Simulation summary

Within PET-OMat-S (machine-learned potential), PtCuSbS₂ (space group #36) (remark: without LO-TO splitting) is found to have a highest optical phonon frequency at Γ of 325 1/cm.
Within r²SCAN, Y₂Zn₃Sn (space group #25) is found to have a reflectivity (450 nm) of 42 %, a reflectivity (550 nm) of 44 %, a reflectivity (633 nm) of 51 % and a reflectivity (650 nm) of 52 %.